Simulation summary

Calculations on trigonal PtMo₂Hf₃ (space group #164) with DFT-r2SCAN yield a hafnium 5d occupation number per atom of 2.9, a Hf 5d-band center vs. EF (occupied states) of -2.11 eV, a molybdenum 4d occupation number per atom of 5.5, a Mo 4d-band center vs. EF (occupied states) of -1.44 eV, a platinum 5d occupation number per atom of 8.7 and a Pt 5d-band center vs. EF (occupied states) of -4.28 eV.

With DFT-r2SCAN, we obtain for Sr3Ga2Ge4 (space group C2/m) a germanium 4p occupation number per atom of 3.3 and a Ge 4p-band center vs. EF (occupied states) of -2.56 eV.

With r2SCAN+U, we obtain for rhombohedral GaNiBi₂O₆ (space group #146) a gallium 4s occupation number per atom of 0.5, a barycentre of the filled part of the Ga 4s band referenced to the valence band edge Ev of -6.22 eV, a gallium 4p occupation number per atom of 0.7, a barycentre of the filled part of the Ga 4p band referenced to the valence band edge Ev of -4.32 eV, an oxygen 2p occupation number per atom of 5.0 and a barycentre of the filled part of the O 2p band referenced to the valence band edge Ev of -2.92 eV.

Calculations on orthorhombic Sn₆NiCa₂ (space group #38) with DFT-r2SCAN yield a nickel 3d occupation number per atom of 9.0, a Ni 3d-band center vs. EF (occupied states) of -1.84 eV, a tin 5s occupation number per atom of 1.5, a Sn 5s-band center vs. EF (occupied states) of -7.18 eV, a tin 5p occupation number per atom of 2.9 and a Sn 5p-band center vs. EF (occupied states) of -2.58 eV.

With DFT-r2SCAN, we obtain for orthorhombic SnAlAg₁₄ (space group #38) a tin 5p occupation number per atom of 3.1 and a Sn 5p-band center vs. EF (occupied states) of -3.81 eV.

With DFT-r2SCAN, we obtain for rhombohedral Sn₄Pt₂Pd (space group #166) a palladium 4d occupation number per atom of 9.3, a Pd 4d-band center vs. EF (occupied states) of -3.35 eV, a platinum 5d occupation number per atom of 9.0, a Pt 5d-band center vs. EF (occupied states) of -3.93 eV, a tin 5s occupation number per atom of 1.5 and a Sn 5s-band center vs. EF (occupied states) of -7.53 eV.

Calculations on cubic CrAs₃ (space group #204) with DFT-r2SCAN yield a chromium 3d occupation number per atom of 4.9, a Cr 3d-band center vs. EF (occupied states) of -2.40 eV, an arsenic 4s occupation number per atom of 1.7, an As 4s-band center vs. EF (occupied states) of -11.20 eV, an arsenic 4p occupation number per atom of 3.4 and an As 4p-band center vs. EF (occupied states) of -3.51 eV.

Calculations on trigonal Sr₆N₃H₂I (space group #164) with DFT-r2SCAN yield a nitrogen 2p occupation number per atom of 4.8, a barycentre of the filled part of the N 2p band referenced to the valence band edge Ev of -0.30 eV, a hydrogen 1s occupation number per atom of 1.6, a barycentre of the filled part of the H 1s band referenced to the valence band edge Ev of -2.99 eV, an iodine 5p occupation number per atom of 5.7 and a barycentre of the filled part of the I 5p band referenced to the valence band edge Ev of -3.14 eV.

Calculations on Rb3Mg2SnF9 (space group P-3m1) with DFT-r2SCAN yield a fluorine 2p occupation number per atom of 5.8 and a barycentre of the filled part of the F 2p band referenced to the valence band edge Ev of -3.81 eV.

With DFT-r2SCAN, we obtain for tetragonal Ga₂AuLi₃ (space group #141) a gold 5d occupation number per atom of 9.6, an Au 5d-band center vs. EF (occupied states) of -4.98 eV, a gallium 4s occupation number per atom of 1.3, a Ga 4s-band center vs. EF (occupied states) of -6.44 eV, a gallium 4p occupation number per atom of 2.7 and a Ga 4p-band center vs. EF (occupied states) of -2.71 eV.

With DFT-r2SCAN, we obtain for Sc3RhGa12 (space group P4/mmm) a gallium 4p occupation number per atom of 2.1 and a Ga 4p-band center vs. EF (occupied states) of -4.18 eV.

Calculations on cubic Al₇Ta (space group #225) with DFT-r2SCAN yield a tantalum 5d occupation number per atom of 4.4, a Ta 5d-band center vs. EF (occupied states) of -2.55 eV, an aluminum 3p occupation number per atom of 2.1 and an Al 3p-band center vs. EF (occupied states) of -4.42 eV.

Calculations on yavapaiite-type BaGeP₂O₈ with DFT-r2SCAN yield a phosphorus 3p occupation number per atom of 1.1, a barycentre of the filled part of the P 3p band referenced to the valence band edge Ev of -5.11 eV, an oxygen 2p occupation number per atom of 5.1 and a barycentre of the filled part of the O 2p band referenced to the valence band edge Ev of -2.77 eV.

Calculations on rhombohedral V₂Ca₂BaO₈ (space group #166) with DFT-r2SCAN yield a barium 5p occupation number per atom of 5.9, a barycentre of the filled part of the Ba 5p band referenced to the valence band edge Ev of -9.52 eV, a vanadium 3d occupation number per atom of 3.0, a barycentre of the filled part of the V 3d band referenced to the valence band edge Ev of -2.85 eV, an oxygen 2p occupation number per atom of 5.0 and a barycentre of the filled part of the O 2p band referenced to the valence band edge Ev of -1.79 eV.

Calculations on cubic InAuNiSc (space group #216) with DFT-r2SCAN yield a scandium 3d occupation number per atom of 1.9, a Sc 3d-band center vs. EF (occupied states) of -2.45 eV, a nickel 3d occupation number per atom of 9.0, a Ni 3d-band center vs. EF (occupied states) of -1.49 eV, a gold 5d occupation number per atom of 9.5 and an Au 5d-band center vs. EF (occupied states) of -5.49 eV.

With DFT-r2SCAN, we obtain for Ta5Nb6Pd (space group Immm) a tantalum 5d occupation number per atom of 4.0, a Ta 5d-band center vs. EF (occupied states) of -1.74 eV, a niobium 4d occupation number per atom of 4.3, a Nb 4d-band center vs. EF (occupied states) of -1.88 eV, a palladium 4d occupation number per atom of 9.1 and a Pd 4d-band center vs. EF (occupied states) of -3.93 eV.

Calculations on tetragonal SnPd₄Sc₃ (space group #123) with DFT-r2SCAN yield a tin 5p occupation number per atom of 3.1 and a Sn 5p-band center vs. EF (occupied states) of -3.42 eV.

With DFT-r2SCAN, we obtain for Au4GaBi2Sb (space group P2/m) an antimony 5p occupation number per atom of 3.4 and a Sb 5p-band center vs. EF (occupied states) of -3.65 eV.

With r2SCAN+U, we obtain for LaCuNb2O7Cl (space group P4/mmm) a niobium 4d occupation number per atom of 2.5, a barycentre of the filled part of the Nb 4d band referenced to the valence band edge Ev of -4.30 eV, an oxygen 2p occupation number per atom of 4.8, a barycentre of the filled part of the O 2p band referenced to the valence band edge Ev of -2.83 eV, a chlorine 3p occupation number per atom of 5.6 and a barycentre of the filled part of the Cl 3p band referenced to the valence band edge Ev of -1.11 eV.

With DFT-r2SCAN, we obtain for tetragonal Pt₃RhCa₂Sb₄ (space group #115) an antimony 5p occupation number per atom of 3.6 and a Sb 5p-band center vs. EF (occupied states) of -4.05 eV.

Calculations on orthorhombic AlIr₄Ti₃ (space group #51) with DFT-r2SCAN yield a titanium 3d occupation number per atom of 2.8, a Ti 3d-band center vs. EF (occupied states) of -3.11 eV, an iridium 5d occupation number per atom of 8.0, an Ir 5d-band center vs. EF (occupied states) of -3.67 eV, an aluminum 3p occupation number per atom of 2.4 and an Al 3p-band center vs. EF (occupied states) of -4.46 eV.

With DFT-r2SCAN, we obtain for rhombohedral Al₂IrLa (space group #166) an aluminum 3p occupation number per atom of 2.1 and an Al 3p-band center vs. EF (occupied states) of -2.92 eV.

Calculations on monoclinic CuSiF₆·4H₂O (space group #14) with r2SCAN+U+rVV10 yield an oxygen 2p occupation number per atom of 5.0, a barycentre of the filled part of the O 2p band referenced to the valence band edge Ev of -3.97 eV, a fluorine 2p occupation number per atom of 5.7 and a barycentre of the filled part of the F 2p band referenced to the valence band edge Ev of -2.91 eV.

Calculations on Ti2Ga (space group P63/mmc) with DFT-r2SCAN yield a titanium 3d occupation number per atom of 2.9, a Ti 3d-band center vs. EF (occupied states) of -1.32 eV, a gallium 4s occupation number per atom of 1.2, a Ga 4s-band center vs. EF (occupied states) of -6.80 eV, a gallium 4p occupation number per atom of 2.7 and a Ga 4p-band center vs. EF (occupied states) of -2.38 eV.

With r2SCAN+rVV10, we obtain for LiAg5Br8 (space group I-4) a silver 4d occupation number per atom of 9.8, an Ag 4d-band center vs. EF (occupied states) of -2.95 eV, a bromine 4p occupation number per atom of 5.5 and a Br 4p-band center vs. EF (occupied states) of -2.57 eV.

With DFT-r2SCAN, we obtain for triclinic chromium sesquiselenide (Cr₂Se₃) (space group #2) a chromium 3d occupation number per atom of 4.8, a Cr 3d-band center vs. EF (occupied states) of -2.37 eV, a selenium 4p occupation number per atom of 4.6 and a Se 4p-band center vs. EF (occupied states) of -3.13 eV.

Calculations on tetragonal PdVTa (space group #129) with DFT-r2SCAN yield a tantalum 5d occupation number per atom of 3.9, a Ta 5d-band center vs. EF (occupied states) of -2.50 eV, a vanadium 3d occupation number per atom of 3.9, a V 3d-band center vs. EF (occupied states) of -1.36 eV, a palladium 4d occupation number per atom of 9.2 and a Pd 4d-band center vs. EF (occupied states) of -3.77 eV.

Calculations on NaBaAsS3 (space group P21/c) with r2SCAN+rVV10 yield a barium 5p occupation number per atom of 6.0, a barycentre of the filled part of the Ba 5p band referenced to the valence band edge Ev of -11.89 eV, an arsenic 4s occupation number per atom of 1.7, a barycentre of the filled part of the As 4s band referenced to the valence band edge Ev of -10.40 eV, an arsenic 4p occupation number per atom of 2.8 and a sulfur 3p occupation number per atom of 4.9.

Calculations on triclinic TiV₅P₆O₂₄ (space group #1) with r2SCAN+U yield an oxygen 2p occupation number per atom of 5.0 and a barycentre of the filled part of the O 2p band referenced to the valence band edge Ev of -4.98 eV.

With r2SCAN+rVV10, we obtain for monoclinic Au₃Cs₈I₄ (space group #12) a cesium 5p occupation number per atom of 6.0, a barycentre of the filled part of the Cs 5p band referenced to the valence band edge Ev of -10.58 eV, a gold 5d occupation number per atom of 10, a barycentre of the filled part of the Au 5d band referenced to the valence band edge Ev of -4.05 eV, an iodine 5p occupation number per atom of 5.7 and a barycentre of the filled part of the I 5p band referenced to the valence band edge Ev of -4.14 eV.

With r2SCAN+rVV10, we obtain for In2Se5 (space group Cc) an indium 5s occupation number per atom of 1.0, a barycentre of the filled part of the In 5s band referenced to the valence band edge Ev of -5.79 eV, an indium 5p occupation number per atom of 1.5, a selenium 4p occupation number per atom of 4.3 and a barycentre of the filled part of the Se 4p band referenced to the valence band edge Ev of -2.55 eV.

Calculations on C10H7ClN4 (space group P-1) with r2SCAN+rVV10 yield a carbon 2p occupation number per atom of 2.7, a barycentre of the filled part of the C 2p band referenced to the valence band edge Ev of -4.84 eV, a hydrogen 1s occupation number per atom of 0.7, a barycentre of the filled part of the H 1s band referenced to the valence band edge Ev of -5.52 eV, a nitrogen 2p occupation number per atom of 3.3 and a barycentre of the filled part of the N 2p band referenced to the valence band edge Ev of -4.18 eV.